formula; space group; theory; result
Co2AlSi2; P-3m1; r²SCAN; "cell volume 60.15 Å³; number of atoms in the cell 5"
Hf2AuAl; I4/mmm; r²SCAN; "cell volume 149.0 Å³; number of formula units Z 2"
Ba2VO3F3; Cm; PBEsol; cell volume (18 atoms) 261.0 Å³
CdMnS2; Cm; PBEsol; "cell volume (Z = 2) 178.7 Å³; volume per atom 22.34 Å³"
Na2GaI3; Immm; PBEsol; cell volume (12 atoms) 398.2 Å³
Sc3Ir3SiP2; P-62m; r²SCAN; "cell volume 136.9 Å³; number of formula units Z 1; volume per atom 15.21 Å³"
CuAgIn2Te4; Pm; SevenNet-0 (machine-learned potential); "cell volume (Z = 1) 265.9 Å³; volume per atom 33.23 Å³"
ZnSbS; Pmn21; r²SCAN; cell volume (Z = 2) 147.6 Å³
MoRu2Al; Fm-3m; PBEsol; "cell volume 222.0 Å³; number of formula units Z 4; volume per atom 13.88 Å³"
Hf2TaW2N5; P3m1; PBEsol; cell volume (10 atoms) 107.7 Å³
PtPd2Cu; Cmmm; MS2; "cell volume 111.0 Å³; number of atoms in the cell 8; volume per atom 13.88 Å³"
MgS2; R-3m; MS0; "cell volume (hexagonal axes) 183.9 Å³; number of atoms in the cell 9; volume per atom 20.43 Å³"
ZrPbO4; I4_1md; PBEsol; "cell volume 322.8 Å³; number of formula units Z 4"
CoAl (cobalt aluminide); P2_13; EAM (force field); "cell volume (8 atoms) 111.7 Å³; volume per atom 13.96 Å³"
Mg2CrN3; C2/c; r²SCAN; "cell volume 263.9 Å³; number of formula units Z 4"
CuCoAuSe3; Pca2_1; r2SCAN+rVV10; cell volume (72 atoms) 1253 Å³